Ca3Zn8Ga3 (Immm) by r2SCAN => cell volume per atom 18.4 A^3/atom